Computed values

cubic F6LiMoNa2 (space group Fm-3m, #225) was studied in AM05, where its unit cell volume equals 521.5 Å³ and its number of formula units Z equals 4. Within r2SCAN meta-GGA, tetragonal AuBa2Sr (space group P4/mmm, #123) is found to have a unit cell volume (4 atoms) of 181.8 Å³. Mn2CdGe (space group I4mm) was studied in PET-OMat-S (machine-learned potential), where its unit cell volume (Z = 2) equals 127.3 Å³. Within r²SCAN+rVV10, tetragonal AgK2S4Sb (space group I-4, #82) is found to have a unit cell volume of 441.6 Å³ and a number of atoms in the cell of 16. monoclinic Co2Zn (space group C2/m, #12) was studied in r2SCAN meta-GGA, where its unit cell volume equals 137.6 Å³ and its number of atoms in the cell equals 12. Within PET-OMat-S (machine-learned potential), monoclinic HfO4Ti (space group Pc, #7) is found to have a unit cell volume (12 atoms) of 132.3 Å³. monoclinic MnO6PaPb (space group C2, #5) was studied in r2SCAN meta-GGA, where its unit cell volume equals 236.7 Å³, its number of formula units Z equals 2 and its volume per atom equals 13.15 Å³. tetragonal AgCuPdZn (space group P4mm, #99) was studied in optB88-vdW (remark: doubtful: it relaxed to a cell whose proportions differ from the given one's by over 8%), where its unit cell volume equals 59.14 Å³ and its number of formula units Z equals 1. Within DFT (PBEsol), tetragonal Br5Cs2STa (space group I4mm, #107) is found to have a unit cell volume of 599.2 Å³ and a number of formula units Z of 2. CsVSSe2 (space group P-1) was studied in r2SCAN meta-GGA, where its unit cell volume (10 atoms) equals 300.3 Å³. NiCo3Ge3Si (space group R3) was studied in PET-MAD-S 1.6 (machine-learned potential), where its unit cell volume (hexagonal axes, 24 atoms) equals 280.6 Å³ and its volume per atom equals 11.69 Å³. Within MACE-MPA-0 (machine-learned potential), hexagonal Mn2Pb (space group P63/mmc, #194) is found to have a unit cell volume of 109.3 Å³ and a number of formula units Z of 2. Within PET-MAD-S 1.6 (machine-learned potential), orthorhombic CrO12Te2W (space group Pmm2, #25) is found to have a unit cell volume of 212.1 Å³ and a number of atoms in the cell of 16. diamond cubic Si (space group Fd-3m) was studied in Tersoff (force field), where its unit cell volume equals 160.3 Å³ and its number of atoms in the cell equals 8. rhombohedral BaGe2Te3 (space group R-3c, #167) was studied in r²SCAN+rVV10, where its unit cell volume (hexagonal axes, Z = 6) equals 1242 Å³ and its volume per atom equals 34.51 Å³. Within DFT (PBEsol), C16 Al2Cu is found to have a unit cell volume of 173.4 Å³ and a number of atoms in the cell of 12. Within PET-OMat-S (machine-learned potential), HfRh2Cu (space group P4/mmm) is found to have a unit cell volume (4 atoms) of 59.44 Å³. Within HSE12, MgAlIn2 (space group F222) is found to have a unit cell volume of 355.3 Å³ and a number of atoms in the cell of 16. Within vdW-DF-C09, monoclinic Ba2CI2N2 (space group C2/m, #12) is found to have a unit cell volume of 401.2 Å³ and a number of atoms in the cell of 14. SrV2O4Se2 (space group P21) was studied in r2SCAN meta-GGA, where its unit cell volume (72 atoms) equals 1204 Å³. tetragonal Al5Cu3IrNi (space group P4mm, #99) was studied in BEEF-vdW, where its unit cell volume equals 132.7 Å³, its number of formula units Z equals 1 and its volume per atom equals 13.27 Å³. monoclinic Au2CaGeS2Se2 (space group C2, #5) was studied in DFT (PBEsol), where its unit cell volume (16 atoms) equals 386.1 Å³. Within AM05, Pt4Al3GaGe4 (space group P-43m) is found to have a unit cell volume of 207.8 Å³ and a number of formula units Z of 1. orthorhombic CCa (space group Cmcm, #63) was studied in r2SCAN meta-GGA, where its unit cell volume equals 130.1 Å³ and its number of atoms in the cell equals 8. orthorhombic B3N4Sb (space group Imm2, #44) was studied in GFN1-xTB (tight binding), where its unit cell volume equals 214.1 Å³ and its number of formula units Z equals 2. tetragonal GeO2Sn (space group P4mm, #99) was studied in rev-vdW-DF2, where its unit cell volume (4 atoms) equals 64.09 Å³. Within EAM (force field), orthorhombic AgCoPdPt (space group Pmmm, #47) is found to have a unit cell volume (Z = 1) of 56.82 Å³ and a volume per atom of 14.21 Å³. Within r²SCAN+rVV10, Cs2Ba2USe6 (space group C2/m) is found to have a unit cell volume (Z = 2) of 875.4 Å³ and a volume per atom of 39.79 Å³. orthorhombic Fe5Ni3PdPt (space group Amm2, #38) was studied in PET-OMat-S (machine-learned potential), where its unit cell volume (Z = 2) equals 245.9 Å³ and its volume per atom equals 12.30 Å³. orthorhombic Mn5Sn (space group Cmmm, #65) was studied in PET-OMat-S (machine-learned potential), where its unit cell volume equals 152.2 Å³ and its number of formula units Z equals 2. Mo5W3 (space group P4/mmm) was studied in HSE06 hybrid DFT, where its unit cell volume equals 124.3 Å³ and its number of formula units Z equals 1. rhombohedral CHfTi (space group R3m, #160) was studied in r²SCAN+D3(BJ), where its unit cell volume (hexagonal axes) equals 130.5 Å³ and its number of formula units Z equals 3.